According to r2SCAN, SrZnPF (P4/nmm) has an elastic stiffness constant C$_{11}$ of 144 GPa, an elastic stiffness constant C$_{12}$ of 26.1 GPa, an elastic stiffness constant C$_{13}$ of 40.0 GPa, an elastic stiffness constant C$_{33}$ of 95.1 GPa, an elastic stiffness constant C$_{44}$ of 38.1 GPa and an elastic stiffness constant C$_{66}$ of 28.4 GPa.
According to r2SCAN, a (110)-oriented DyCu₄Au surface (F4̄3m, No. 216) (terminated by 2 Cu over DyCu₂Au) has a workfunction of 4.30 eV.
At the r2SCAN level, MgZn$_{2}$MoN$_{4}$ (No. 121) shows a longitudinal e$_{max}$ of 0.40 C/m², a maximum longitudinal piezoelectric strain coefficient of 2.3 pC/N, a max. shear d coefficient of 6.4 pC/N, an absolute value of the hydrostatic piezoelectric charge coefficient of 0.0 pC/N, an effective g$_{33}$ along the optimum direction of 19.8 mV m/N and a highest thickness coupling coefficient k_t² of 0.5 %.
According to r2SCAN with HSE06 band edges, the Cu$_{Li}$ defect in Li$_{4}$SeO$_{5}$ (No. 15) (8f site at (0.11, 0.17, 0.44), most favorable growth conditions for the defect) has a formation energy (E$_{F}$ = E$_{g}$/2) of 1.80 eV.
According to r2SCAN+U, CuNi2TeO6 (P1) has a T$_{CW}$ of -66 K.
At the r2SCAN level, Ti$_{2}$(PO$_{4}$)$_{2}$(SO$_{4}$) (No. 9) shows a mean atomic volume of 13.4 A^3/atom.
According to r2SCAN+rVV10, Cs$_{3}$ScSb$_{2}$Te$_{6}$ (No. 12) has a magnitude of the Sb quadrupole coupling constant of 10.5 MHz and a highest nuclear quadrupole resonance frequency of antimony of 3.14 MHz.
At the r2SCAN level, α-yttrium sulfide fluoride (No. 129) shows an energy above the convex hull of 0.0 meV/atom, a cohesive energy of 6.00 eV/atom and a density of 4.78 g/cm³. Experiment gives it a density of 4.79 g/cm³ (tetragonal PbFCl type, X-ray density).
According to PBEsol, ScAlN$_{2}$ (No. 115) (P = 3 GPa) has a lowest optical phonon frequency at Γ (imaginary shown as negative) of 267.9 cm-1, a lattice thermal conductivity at 300 K, averaged over x, y and z of 85.68 W/(m·K), a lattice thermal conductivity perpendicular to the c axis at 300 K of 100.5 W/(m·K), a lattice thermal conductivity in the c direction at 300 K of 56.00 W/(m·K) and a lattice thermal conductivity (κ$_{xx}$ + κ$_{yy}$ + κ$_{zz}$)/3 at 300 K with one isotope per element of 85.75 W/(m·K).
According to r2SCAN+rVV10, RbHgSbCl$_{6}$ (No. 149) has a number of electrons in occupied 5p states per Sb atom of 1.9, a number of electrons in occupied 3p states per Cl atom of 5.5 and a band center ε_3p − E$_{VBM}$ of occupied Cl states of -2.19 eV.
At the Boltzmann equation in PET-MAD, on a structure that the potential relaxed and DFT didn't level, K$_{3}$CuCd$_{2}$O$_{4}$ (No. 14) (temperature: 300) shows a MLIP-BTE ⟨κ$_{lat}$⟩ at 300 K of 1.07 W/(m·K), a lattice thermal conductivity along the most conductive direction at 300 K from the Boltzmann transport equation with a machine-learned potential of 1.37 W/(m·K), a phonon thermal conductivity κ$_{ph}$ in the direction where it is lowest, from the Boltzmann equation with an ML potential at 300 K of 0.88 W/(m·K), a κ$_{L}$ anisotropy (max/min) at 300 K from the phonon BTE with an ML potential of 1.56, an average lattice thermal conductivity without isotope scattering at 300 K from the Boltzmann transport equation with a machine-learned interatomic potential of 1.08 W/(m·K) and a mean relative phonon linewidth at 300 K (BTE, machine-learning potential) of 7.39 %.
According to r2SCAN, AlB$_{4}$NSb$_{4}$ (No. 160) (P = 5 GPa) has a mean atomic volume of 17.0 A^3/atom.
At the r2SCAN level, Li$_{5}$Au$_{2}$Tl (No. 139) shows a CIELAB lightness L* of 94, a color coordinate a* of -1, a colour coordinate b* of 2 and a chroma in the CIE L*a*b* colour space of 2.
At the r2SCAN level, Cu2AsS4 (I-42m) shows an elastic stiffness constant C$_{11}$ of 55.5 GPa, an elastic stiffness constant C$_{12}$ of 27.6 GPa, an elastic stiffness constant C$_{13}$ of 44.9 GPa, an elastic stiffness constant C$_{33}$ of 72.1 GPa, an elastic stiffness constant C$_{44}$ of 29.5 GPa and an elastic stiffness constant C$_{66}$ of 21.3 GPa.
According to r2SCAN+rVV10, Tl$_{4}$Nd$_{3}$BiS$_{8}$ (No. 166) has an electron effective mass in the ab plane of 0.48 mₑ and an electron effective mass along c of 0.35 mₑ.
At the r2SCAN+rVV10 with HSE06 band edges level, F on Se's site in Rb2Pd3Se4 (Fddd) shows a (0/+) CTL above the VBM of 0.71 eV, a (0/+) CTL below the CBM of 0.92 eV, a (−/0) CTL above the VBM of 1.28 eV and a (−/0) CTL below the CBM of 0.35 eV.
According to r2SCAN+rVV10, CaLa3N (Pm-3m) has a reflectance at 450 nm of 46 %, a reflectance at 550 nm of 56 %, a reflectance at 633 nm of 66 % and a reflectance at 650 nm of 64 %.
According to r2SCAN with HSE06 band edges, the N$_{S}$ defect in BaBiBS$_{4}$ (No. 12) (8j position, fractional coordinates 0.14, 0.25, 0.57, at the defect's most favourable allowed chemical potentials) (remark: further charges may be stable) has a formation energy in the +1 charge state with the Fermi level at the valence band maximum of 2.40 eV, a formation energy in the 0 charge state with the Fermi level at the valence band maximum of 3.27 eV and a formation energy in the -1 charge state with the Fermi level at the valence band maximum of 4.07 eV.
According to PBEsol, Ti2Rh6B (Fm-3m) has a D(E) averaged from about 0.4 eV below to about 0.4 eV above E$_{F}$ of 0.532 states/eV per atom.
According to r2SCAN, 3R-AgRhO$_{2}$ (temperature: 600 K) has a median free path ℓ of the phonons that carry heat of 34 nm, a median group speed of heat-conducting phonon modes of 3.6 km/s and a κ-weighted median phonon relaxation time of 8.1 ps.
According to r2SCAN, C on O's site next to interstitial Li in α-quartz SiO2 (P3221) (remark: C_O–Li_i(+1) is lower with its parts further apart) has a complex binding energy for (C$_{O}$-Li$_{i}$)$^{+}$ from C$_{O}^{0}$ + Li$_{i}^{+}$ (energy cost of separating the pair) of -0.19 eV.
According to r2SCAN, MgMo$_{2}$Si$_{2}$ (No. 127) has a DOS at E$_{F}$ of 0.14 per eV per atom.
According to r2SCAN+U, RbCeZn$_{2}$Cl$_{8}$ (No. 148) has a mean atomic volume of 28.5 A^3/atom.
According to optPBE-vdW, RePd$_{5}$ (No. 65) (ε$_{biax}$ = -2.4% in the (001) plane) has a D(E) averaged from about 0.2 eV below to about 0.2 eV above E$_{F}$ of 1.046 states/eV per atom, a strain energy of 15.56 meV/atom and a mean biaxial stress (tension positive) of -6.955 GPa.